First-principles data

formula; case; method; remark; result
zircon-type hafnium silicate; nearest-neighbor P_Si–H_i pair; HSE06 hybrid DFT; "the host may rearrange around P_Si–H_i(-6); some electrons of P_Si–H_i(-6) may be the host's own; P_Si–H_i(-6) may not be converged"; magnetic moment (q = -6) 0 μ_B
1T-germanium diiodide; -; r2SCAN+rVV10; -; energy offset between the first and second valence bands 0.88 eV